DFT results

With r²SCAN with spin–orbit coupling, we obtain for Hf2Ni2GaBi (space group I-42d) (remark: The undoped crystal's own electrons and holes change the coefficient by 10 μV/K or more up to 10¹⁹ per cm³ at 600 K and up to 10²⁰ at 900 K, and the second set's often at heavier doping and lower temperature too. Those values, of which some even have their sign reversed, hang on the gap, and on giving electrons and holes the same relaxation time. HSE06 gives these bands a gap of 0.42 eV) an intrinsic a-axis thermopower at 300 K of -318 μV/K, an intrinsic a-axis thermopower at 600 K of -145 μV/K, an intrinsic a-axis thermopower at 900 K of -115 μV/K, an undoped c-axis Seebeck coefficient at 300 K of 160 μV/K, an undoped c-axis Seebeck coefficient at 600 K of -20 μV/K and an undoped c-axis Seebeck coefficient at 900 K of -50 μV/K.
Calculations on perovskite BaS3Zr (space group Pnma, No. 62) with r²SCAN with spin–orbit coupling (remark: The undoped crystal's own electrons and holes change the coefficient by 10 μV/K or more up to 10¹⁸ per cm³ at 900 K, and the second set's often at heavier doping and lower temperature too. Those values hang on the gap, and on giving electrons and holes the same relaxation time. r2SCAN usually makes a gap too narrow. HSE06 gives these bands a gap of 1.75 eV) yield an intrinsic Seebeck coefficient at 900 K of -607 μV/K.
Calculations on hexagonal AsKSn (space group P6_3mc, No. 186) with r²SCAN with spin–orbit coupling (remark: The undoped crystal's own electrons and holes change the coefficient by 10 μV/K or more up to 10¹⁸ per cm³ at 900 K, and the second set's often at heavier doping and lower temperature too. Those values hang on the gap, and on giving electrons and holes the same relaxation time. r2SCAN usually makes a gap too narrow. HSE06 gives these bands a gap of 0.87 eV) yield an intrinsic Seebeck coefficient at 600 K of -303 μV/K and an intrinsic Seebeck coefficient at 900 K of -211 μV/K.
Calculations on arsenopyrite-type IrN2 with HSE06 with spin–orbit coupling yield an intrinsic Seebeck coefficient at 600 K of 518 μV/K and an intrinsic Seebeck coefficient at 900 K of 373 μV/K.
With r²SCAN with spin–orbit coupling, we obtain for tetragonal AgAlGeTe4 (space group I-4, No. 82) (remark: The undoped crystal's own electrons and holes change the coefficient by 10 μV/K or more up to 10¹⁸ per cm³ at 600 K and up to 10¹⁹ at 900 K, and the second set's often at heavier doping and lower temperature too. Those values hang on the gap, and on giving electrons and holes the same relaxation time. r2SCAN usually makes a gap too narrow. HSE06 gives these bands a gap of 0.88 eV) an intrinsic a-axis thermopower at 300 K of 239 μV/K, an intrinsic a-axis thermopower at 600 K of 50 μV/K, an intrinsic a-axis thermopower at 900 K of 22 μV/K, an undoped c-axis Seebeck coefficient at 300 K of -277 μV/K, an undoped c-axis Seebeck coefficient at 600 K of -184 μV/K and an undoped c-axis Seebeck coefficient at 900 K of -134 μV/K.
With HSE06 with spin–orbit coupling, we obtain for monoclinic SiTe (space group Cm, No. 8) an intrinsic Seebeck coefficient at 600 K of -215 μV/K and an intrinsic Seebeck coefficient at 900 K of -164 μV/K.
Calculations on wurtzite InSb with HSE06 with spin–orbit coupling yield an intrinsic Seebeck coefficient at 300 K of -193 μV/K, an intrinsic Seebeck coefficient at 600 K of -130 μV/K and an intrinsic Seebeck coefficient at 900 K of -115 μV/K.
With r²SCAN with spin–orbit coupling, we obtain for In2Sn2O7 (space group Fd-3m) (remark: The undoped crystal's own electrons and holes change the coefficient by 10 μV/K or more up to 10¹⁸ per cm³ at 900 K, and the second set's often at heavier doping and lower temperature too. Those values hang on the gap, and on giving electrons and holes the same relaxation time. r2SCAN usually makes a gap too narrow. HSE06 gives these bands a gap of 1.96 eV) an intrinsic Seebeck coefficient at 600 K of -691 μV/K and an intrinsic Seebeck coefficient at 900 K of -462 μV/K.